First-principles data

When Co(PO2Cl2)Cl·H2O in P21/c, No. 14 is calculated with r²SCAN+U+rVV10, the unit-cell volume is 593.2 Å³ and the number of atoms in the cell is 40.
We ran r²SCAN+D3(BJ)-ATM on Ba4ZrTi3O12 in Im-3m, No. 229 and found that its unit-cell volume (40 atoms) is 526.8 Å³ and its volume per atom is 13.17 Å³.